crystal	space group	functional	remark	result
Fe5Hf	No. 65	revTPSS	another spin order may be lower	total magnetic moment per formula unit 10.31 μB
HgMgNdRb	No. 216	MS2	not the ground state	total spin moment 4.40 μB/formula unit
Cu3KMnS4	No. 215	HSEsol	another spin order may be lower	net magnetic moment per f.u. 3.00 Bohr magnetons
PtTe	No. 166	vdW-DF-cx	-	magnetic moment per formula unit 0.00 μB